First-principles data

MEAM (force field) predicts that Pt2Mo-type VNi<sub>2</sub> (Immm, no. 71) (+0.8% equibiaxial strain in (010)) (remark: doubtful: it relaxed to a cell whose proportions differ from the given one's by over 8%) has a minimum optical phonon frequency ω<sub>min</sub> at the Γ point (imaginary modes negative) of 210.8 cm⁻¹. PET-OMat-S+D3(BJ) (machine-learned potential) predicts that In<sub>2</sub>Te<sub>2</sub>BrI (Cm, no. 8) has a minimum optical phonon frequency ω<sub>min</sub> at the Γ point (imaginary modes negative) of 20.64 cm⁻¹. SevenNet-0 (machine-learned potential) gives GaMoO<sub>4</sub>F (P4/nmm, no. 129) (12 GPa) a minimum optical phonon frequency ω<sub>min</sub> at the Γ point (imaginary modes negative) of -145.3 cm⁻¹. HSE06+D3(BJ) gives Hf3Te2 (I4/mmm) a minimum optical phonon frequency ω<sub>min</sub> at the Γ point (imaginary modes negative) of 70.39 cm⁻¹. PET-MAD-S 1.6 (machine-learned potential) gives LaPdGa<sub>2</sub>Al<sub>4</sub> (P4/mmm, no. 123) a minimum optical phonon frequency ω<sub>min</sub> at the Γ point (imaginary modes negative) of 74.89 cm⁻¹. HSE06 hybrid DFT predicts that PtAu<sub>2</sub>Zn<sub>3</sub> (P4/mmm, no. 123) (using the NiAu<sub>2</sub>Zn<sub>3</sub> cell parameters) has a minimum optical phonon frequency ω<sub>min</sub> at the Γ point (imaginary modes negative) of 61.69 cm⁻¹. PET-OMAD-S (machine-learned potential) gives PbSiGe2 (C2/m) a minimum optical phonon frequency ω<sub>min</sub> at the Γ point (imaginary modes negative) of 23.48 cm⁻¹. vdW-DF3-opt2 predicts that HfZr<sub>2</sub> (P6/mmm, no. 191) has a minimum optical phonon frequency ω<sub>min</sub> at the Γ point (imaginary modes negative) of 87.69 cm⁻¹. r2SCAN meta-GGA gives BeCdGe<sub>2</sub>P<sub>4</sub> (I-4, no. 82) a minimum optical phonon frequency ω<sub>min</sub> at the Γ point (imaginary modes negative) of 95.57 cm⁻¹. r2SCAN+D4 gives hexagonal ZnSe (-4.5% equibiaxial strain in (10-10)) a minimum optical phonon frequency ω<sub>min</sub> at the Γ point (imaginary modes negative) of 44.28 cm⁻¹, a relative permittivity ε<sub>r</sub> (electronic contribution, averaged over directions) of 6.335 and an isotropically averaged refractive index n(λ → ∞) of 2.517. In the lab, unstrained ZnSe (cubic, F-43m) shows a refractive index of 2.6 (single crystal, at 633 nm). In the lab, unstrained ZnSe (zinc blende, F-43m) shows an electronic permittivity of 5.75. HSE06 hybrid DFT predicts that HgAl<sub>4</sub>As<sub>4</sub>Se (R3m, no. 160) has a minimum optical phonon frequency ω<sub>min</sub> at the Γ point (imaginary modes negative) of 27.83 cm⁻¹. DFT (PBEsol) predicts that Ba<sub>2</sub>ZrPbO<sub>6</sub> (Fm-3m, no. 225) has a minimum optical phonon frequency ω<sub>min</sub> at the Γ point (imaginary modes negative) of -104.0 cm⁻¹, a relative permittivity ε<sub>r</sub> (electronic contribution, averaged over directions) of 5.215, an isotropically averaged refractive index n(λ → ∞) of 2.284 and a Δn (n<sub>e</sub> − n<sub>o</sub>) of 0.000. r2SCAN meta-GGA predicts that CaO (Cmcm, no. 63) has a minimum optical phonon frequency ω<sub>min</sub> at the Γ point (imaginary modes negative) of 77.87 cm⁻¹, a relative permittivity ε<sub>r</sub> (electronic contribution, averaged over directions) of 3.386 and an isotropically averaged refractive index n(λ → ∞) of 1.840. As measured, CaO (cubic, Fm-3m) has a refractive index of 1.837 (293 K). As measured, CaO (rock-salt, Fm-3m) has an electronic permittivity of 3.3. DFT (PBEsol) predicts that Pd4PtAg4 (I4/mmm) (+2% uniaxial strain along [001]) has a minimum optical phonon frequency ω<sub>min</sub> at the Γ point (imaginary modes negative) of 103.4 cm⁻¹. HSE06 hybrid DFT gives CoBiS (Pmn2<sub>1</sub>, no. 31) (ε<sub>biax</sub> = +2.25% in the (010) plane, all other strains zero) a minimum optical phonon frequency ω<sub>min</sub> at the Γ point (imaginary modes negative) of 86.13 cm⁻¹. HSE06 hybrid DFT gives TaCr<sub>2</sub>SiC<sub>4</sub> (P3m1, no. 156) (4.5 GPa) a minimum optical phonon frequency ω<sub>min</sub> at the Γ point (imaginary modes negative) of 84.94 cm⁻¹. HSE06 hybrid DFT predicts that Rb<sub>3</sub>YCl<sub>6</sub> (R-3, no. 148) (using the Rb<sub>3</sub>LaCl<sub>6</sub> cell parameters) has a minimum optical phonon frequency ω<sub>min</sub> at the Γ point (imaginary modes negative) of 47.53 cm⁻¹. DFT (PBEsol) predicts that Sc<sub>2</sub>HfN<sub>3</sub> (Immm, no. 71) has a minimum optical phonon frequency ω<sub>min</sub> at the Γ point (imaginary modes negative) of 186.9 cm⁻¹. HSEsol gives Ge<sub>5</sub>Si<sub>3</sub> (R3m, no. 160) a minimum optical phonon frequency ω<sub>min</sub> at the Γ point (imaginary modes negative) of 62.75 cm⁻¹. DFT (PBEsol) predicts that V<sub>2</sub>Nb<sub>2</sub>CN<sub>3</sub> (Amm2, no. 38) has a minimum optical phonon frequency ω<sub>min</sub> at the Γ point (imaginary modes negative) of 197.5 cm⁻¹, an electron-phonon coupling constant λ of 0.267 and a 300 K electron mean free path of 5.933 nm. PET-OMAD-S (machine-learned potential) gives Bi<sub>5</sub>SiS<sub>4</sub> (I4/m, no. 87) a minimum optical phonon frequency ω<sub>min</sub> at the Γ point (imaginary modes negative) of -34.29 cm⁻¹. r2SCAN meta-GGA predicts that K<sub>2</sub>TeBr<sub>4</sub>I<sub>2</sub> (I4/m, no. 87) (using the Rb<sub>2</sub>TeBr<sub>4</sub>I<sub>2</sub> cell parameters) has a minimum optical phonon frequency ω<sub>min</sub> at the Γ point (imaginary modes negative) of 15.89 cm⁻¹, a relative permittivity ε<sub>r</sub> (electronic contribution, averaged over directions) of 3.890, an isotropically averaged refractive index n(λ → ∞) of 1.972 and a Δn (n<sub>e</sub> − n<sub>o</sub>) of 0.168. HSE06 hybrid DFT predicts that Ag<sub>3</sub>Al (Cmmm, no. 65) (using the Zn<sub>3</sub>Al cell parameters) (remark: doubtful: it relaxed to a cell whose proportions differ from the given one's by over 8%) has a minimum optical phonon frequency ω<sub>min</sub> at the Γ point (imaginary modes negative) of 39.24 cm⁻¹. r2SCAN meta-GGA predicts that Sc<sub>2</sub>Pd<sub>3</sub>Pt (R-3m, no. 166) (using the Sc<sub>2</sub>Co<sub>3</sub>Pt cell parameters) has a minimum optical phonon frequency ω<sub>min</sub> at the Γ point (imaginary modes negative) of -109.0 cm⁻¹. r2SCAN meta-GGA gives Zr<sub>2</sub>As (I4/mmm, no. 139) (-1% [001] uniaxial strain) a minimum optical phonon frequency ω<sub>min</sub> at the Γ point (imaginary modes negative) of 94.27 cm⁻¹. r2SCAN meta-GGA gives TiSiC<sub>2</sub> (P-4m2, no. 115) (5 GPa) a minimum optical phonon frequency ω<sub>min</sub> at the Γ point (imaginary modes negative) of 273.4 cm⁻¹, a lattice thermal conductivity (κ<sub>xx</sub> + κ<sub>yy</sub> + κ<sub>zz</sub>)/3 at 300 K of 103.4 W m-1 K-1, a κ<sub>lat</sub> ⊥ c at 300 K of 123.1 W m-1 K-1 and an isotopically pure lattice thermal conductivity κ<sub>pure</sub> at 300 K, averaged over x, y and z of 114.6 W m-1 K-1. r2SCAN meta-GGA predicts that Ir<sub>2</sub>CuZn (P4mm, no. 99) (+0.75% [100] uniaxial strain) has a minimum optical phonon frequency ω<sub>min</sub> at the Γ point (imaginary modes negative) of 111.5 cm⁻¹. DFT-LDA gives GaAlBSb<sub>3</sub> (Imm2, no. 44) a minimum optical phonon frequency ω<sub>min</sub> at the Γ point (imaginary modes negative) of 53.27 cm⁻¹. DFT (PBEsol) gives Zr<sub>2</sub>CoIr<sub>3</sub>In<sub>2</sub> (C222, no. 21) (+2% equibiaxial strain in (010)) a minimum optical phonon frequency ω<sub>min</sub> at the Γ point (imaginary modes negative) of 36.14 cm⁻¹. HISS predicts that SrAg<sub>2</sub>Te<sub>2</sub> (C2/c, no. 15) has a minimum optical phonon frequency ω<sub>min</sub> at the Γ point (imaginary modes negative) of 11.59 cm⁻¹. DFT (PBEsol) gives BaMgZrSe<sub>4</sub> (P4/nbm, no. 125) (+2.4% equibiaxial strain in (001)) a minimum optical phonon frequency ω<sub>min</sub> at the Γ point (imaginary modes negative) of 35.00 cm⁻¹, a relative permittivity ε<sub>r</sub> (electronic contribution, averaged over directions) of 5.226, an isotropically averaged refractive index n(λ → ∞) of 2.286 and a Δn (n<sub>e</sub> − n<sub>o</sub>) of -0.077. B3LYP gives KInO<sub>2</sub> (R-3m, no. 166) a minimum optical phonon frequency ω<sub>min</sub> at the Γ point (imaginary modes negative) of 108.5 cm⁻¹.